First-principles data

r2SCAN meta-GGA predicts that the Hf-V-Fe compound Hf3VFe8 in #160 has a magnetic moment of 13.87 μB/formula unit.
r2SCAN meta-GGA gives β-cristobalite-type GeO2 in #122 a magnetic moment of 0.00 μB/formula unit.
r2SCAN meta-GGA gives the barium manganese copper silicide Ba4MnCuSi6 in #42 (remark: not the ground state) a magnetic moment of 4.24 μB/formula unit.
v2-sregTM predicts that the Mn-Co-Pd-Pt compound MnCo2Pd4Pt in #42 (remark: another spin order may be lower) has a magnetic moment of 9.69 μB/formula unit.